{"formula": "BAl2Sb2As", "sg": "P3m1", "xc": "HSE12s", "unit cell volume (12 atoms) [Å³]": 285.6, "volume per atom [Å³]": 23.80}
{"formula": "La6Zn4AlGa", "sg": "I4/mmm, No. 139", "xc": "DFT-PBEsol", "unit cell volume [Å³]": 608.4, "number of formula units Z": 2}
{"formula": "Cd2Zn5S7", "sg": "R3m, No. 160", "xc": "DFT-r2SCAN", "unit cell volume (hexagonal axes, 42 atoms) [Å³]": 887.3}
{"formula": "Pd2HfIn", "sg": "Fm-3m, No. 225", "xc": "DFT-r2SCAN", "unit cell volume (16 atoms) [Å³]": 280.5}
{"formula": "Cs2NaAlBr6", "sg": "Fm-3m, No. 225", "xc": "DFT-HSE06", "unit cell volume (40 atoms) [Å³]": 1323}
{"formula": "V2Rh", "sg": "C2/m", "xc": "DFT-r2SCAN", "unit cell volume (12 atoms) [Å³]": 162.6}
{"formula": "AuAg2Sn", "sg": "Ama2, No. 40", "xc": "SevenNet-l3i5 (machine-learned potential)", "unit cell volume (Z = 4) [Å³]": 314.1}
{"formula": "IrSi", "sg": "P213, No. 198", "xc": "DFT-PBE", "unit cell volume (Z = 4) [Å³]": 108.5}